Calculations on NiPd2CuAu4 [P4/mmm] with PBEsol yield a theoretical density of 15.64 g/cc, an energy above the convex hull of competing phases of 60 meV per atom and a density of states at the Fermi energy of 0.57 per eV per atom.